MgIrBi (F-43m) was studied in r2SCAN, where its D_calc equals 10.81 g/cc, its energy relative to competing phases equals 79 meV per atom, its E_coh per atom equals 3.90 eV atom⁻¹ and its DOS at the Fermi level equals 0.65 per eV per atom. Within r²SCAN+U, Sr2FeInO5 (Ima2) is found to have a D_calc of 5.32 g/cc and an energy relative to competing phases of 27 meV per atom. LiPd2Al (Fm-3m) was studied in r2SCAN, where its D_calc equals 7.66 g/cc, its energy relative to competing phases equals -40 meV per atom, its E_coh per atom equals 4.15 eV atom⁻¹ and its DOS at the Fermi level equals 0.42 per eV per atom. Within r²SCAN+rVV10, RbHgScF6 (Amm2) is found to have a D_calc of 4.42 g/cc, an energy relative to competing phases of 77 meV per atom and an E_coh per atom of 4.34 eV atom⁻¹. Sr5Mn3O8 (F222) was studied in r²SCAN+U, where its D_calc equals 5.13 g/cc. TaNbTe6 (Pm) was studied in r²SCAN+rVV10, where its D_calc equals 7.71 g/cc, its energy relative to competing phases equals 66 meV per atom, its E_coh per atom equals 4.10 eV atom⁻¹ and its DOS at the Fermi level equals 0.31 per eV per atom. Ba(N3)Cl (P21/m) was studied in r²SCAN+rVV10, where its D_calc equals 3.76 g/cc, its energy relative to competing phases equals 6 meV per atom and its E_coh per atom equals 4.73 eV atom⁻¹. SbSeI (Pnma) was studied in PBE+D3, where its D_calc equals 5.89 g/cc. As measured, it has a density of 5.8 g/cm³ (single crystal).